Compound	Space group	Theory	E<sub>form</sub> [eV per atom]
N5 Pu1 U4	Cm	r²SCAN	-1.51
B1 Fe3 Mn3 P2	P-62m	r²SCAN	-0.45